DFT results

Formula & Symmetry & Case & Theory & DOS within ~0.4 eV of E_F [states/eV per atom] \\
\hline
Ca2IrAgC & P4/mmm & Pt atom occupying an Ag lattice site (Pt_Ag), 1 in 6 & HSE06 hybrid DFT & 0.267 \\
Ba2IrO4 & I4/mmm & Br atom occupying an O lattice site (Br_O) (next to 1 Ir), 1 in 20 & HSE06 hybrid DFT & 0.261 \\